{"formula": "monoclinic TcBi2CaO6", "sg": "No. 14", "xc": "r²SCAN", "electron density of states mass [m_e]": 4.2, "effective density of conduction states at 300 K [per cm³]": 2.1e+20, "distance to the next conduction band of its spin [eV]": 0.21, "hole mass [m_e]": 2.2, "hole density of states mass [m_e]": 2.3, "effective density of valence states at 300 K [per cm³]": 9e+19}
{"formula": "trigonal Au3CsSe2", "sg": "No. 164", "xc": "r²SCAN+rVV10", "electron density of states mass [m_e]": 0.73, "effective density of conduction states at 300 K [per cm³]": 1.6e+19, "distance to the next conduction band [eV]": 0.72, "hole mass [m_e]": 0.59, "hole density of states mass [m_e]": 1.1, "effective density of valence states at 300 K [per cm³]": 2.8e+19}
{"formula": "CoCrSbO6", "sg": "P42nm", "xc": "r²SCAN+U", "electron density of states mass [m_e]": 12, "effective density of conduction states at 300 K [per cm³]": 1.1e+21, "distance to the next conduction band of its spin [eV]": 0.00, "hole mass [m_e]": 8.9, "hole density of states mass [m_e]": 13, "effective density of valence states at 300 K [per cm³]": 1.1e+21}
{"formula": "CaFeSiO4·H2O", "sg": "Cc", "xc": "r²SCAN+U", "electron density of states mass [m_e]": 0.70, "effective density of conduction states at 300 K [per cm³]": 1.5e+19, "distance to the next conduction band of its spin [eV]": 0.76, "hole density of states mass [m_e]": 24, "effective density of valence states at 300 K [per cm³]": 3e+21, "distance to the next valence band of its spin [eV]": 1.43}
{"formula": "orthorhombic YGeSbO5", "sg": "No. 61", "xc": "r²SCAN", "electron density of states mass [m_e]": 0.61, "effective density of conduction states at 300 K [per cm³]": 1.2e+19, "distance to the next conduction band [eV]": 0.37, "hole mass [m_e]": 4.0, "hole density of states mass [m_e]": 6.0, "effective density of valence states at 300 K [per cm³]": 3.7e+20}
{"formula": "monoclinic PtLiF5", "sg": "No. 15", "xc": "r²SCAN", "electron density of states mass [m_e]": 4.8, "effective density of conduction states at 300 K [per cm³]": 2.6e+20, "distance to the next conduction band [eV]": 1.93, "hole mass [m_e]": 7.5, "hole density of states mass [m_e]": 6.6, "effective density of valence states at 300 K [per cm³]": 4.2e+20}
{"formula": "monoclinic Cu3YRb2F12", "sg": "No. 5", "xc": "r²SCAN", "electron density of states mass [m_e]": 9.4, "effective density of conduction states at 300 K [per cm³]": 7.2e+20, "distance to the next conduction band of its spin [eV]": 0.31, "hole mass [m_e]": 8.4, "hole density of states mass [m_e]": 8.8, "effective density of valence states at 300 K [per cm³]": 6.6e+20}
{"formula": "monoclinic SrTl2Br4", "sg": "No. 12", "xc": "r²SCAN+rVV10", "electron density of states mass [m_e]": 1.3, "effective density of conduction states at 300 K [per cm³]": 3.9e+19, "distance to the next conduction band [eV]": 0.34, "hole mass [m_e]": 1.8, "hole density of states mass [m_e]": 4.6, "effective density of valence states at 300 K [per cm³]": 2.4e+20}